Simulation summary

Calculations on Hg3BeTe4 (space group P-43m) with LDA (remark: doubtful: it includes the strain energy of another functional's geometry) yield an energy of mixing from HgTe and BeTe in the F-43m structure of 29.92 meV/atom.